PBEsol+DMFT at 600 K run on niobium monoxide (NbO) (#221) finished: magnetic ions' share of the states at the poorer edge of the gap by DMFT, taken as 0 if there is no gap or a wide band sets it = 0.00 %
r2SCAN+DMFT at 600 K with a fixed double counting run on Li8Fe7CoAs8 (P-4m2), double counting: fixed, bands: r2scan, kelvin: 600 finished: magnetic ions' share of the states at the poorer edge of the gap by DMFT, taken as 0 if there is no gap or a wide band sets it = 0.00 %
r2SCAN+DMFT at 600 K with J = 0.42 eV run on BaO₃Tc (#221), j: 0.42, double counting: following, bands: r2scan, kelvin: 600 finished: magnetic ions' share of the states at the poorer edge of the gap by DMFT, taken as 0 if there is no gap or a wide band sets it = 0.00 %
PBEsol+DMFT at 600 K with a fixed double counting run on NiPd7 (Fm-3m) finished: magnetic ions' share of the states at the poorer edge of the gap by DMFT, taken as 0 if there is no gap or a wide band sets it = 0.00 %